formula	symmetry	theory	unit cell volume (32 atoms) [Å³]
Yb2RbBr5	I4/mcm, no. 140	r2SCAN+rVV10	937.3